Simulation summary

compound	space group	method	energy above hull [meV/atom]	states at Fermi level [per eV per atom]	unenhanced Sommerfeld coefficient [mJ/(mol K²)]	density [g/cm³]	net moment without 4f moments [μB per formula unit]
Ga₆MnTb₂	No. 225	r²SCAN	0.0	0.24	5.13	7.92	2.58